When Ba2PdAs3 in Fmmm is calculated with HSE06, the calculated bandgap is 0.00 eV.

We ran HSE06 on Np2 O7 Rb2 in No. 74 and found that its calculated bandgap is 3.48 eV.

When Pt1 Sr1 Zn2 in No. 166 is calculated with HISS, the calculated bandgap is 0.00 eV.

We ran HSE06 on Li2SO4·H2O in No. 4 and found that its calculated bandgap is 7.70 eV.

When Ge1 Ni3 Pd3 Si2 in No. 189 is calculated with OFR2, the calculated bandgap is 0.00 eV.

When C1 Cu2 Zr4 in No. 227 is calculated with r2SCAN, the calculated bandgap is 0.00 eV.

We ran r2SCAN on Al3 N1 P1 Sb1 in No. 8 and found that its calculated bandgap is 0.00 eV.

We ran HISS+SOC on ordered ZrSe1.5Te0.5 in No. 9 and found that its calculated bandgap is 0.58 eV.

We ran HSE06 on Ra2InO3Br in P4/nmm and found that its calculated bandgap is 2.85 eV.

We ran HSE06 on Cu1 Nb4 Ru5 in No. 12 and found that its calculated bandgap is 0.00 eV.

When Ca2 Cu1 Ge1 Ni3 Si1 in No. 156 is calculated with PBEsol, the calculated bandgap is 0.00 eV.

We ran PBEsol on Hg1 P1 Sb1 Sn3 in No. 11 and found that its calculated bandgap is 0.00 eV.

When YN (Fm-3m) is measured, the band gap is 1.5 eV. We ran CAM-B3LYP on B1 yttrium(III) nitride (on the r2SCAN structure) and found that its calculated bandgap is 3.88 eV.

In experiments on GeO2 (rutile, P42/mnm), the band gap is 4.6 eV. When germanium(IV) oxide in No. 33 is calculated with HSE06, the calculated bandgap is 5.66 eV.

We ran M08-HX on In3Al2AsSb4 in R3m (at 4.5 GPa) and found that its calculated bandgap is 3.00 eV.

We ran r2SCAN on Bi1 O6 Sr2 V1 in No. 36 and found that its calculated bandgap is 3.35 eV.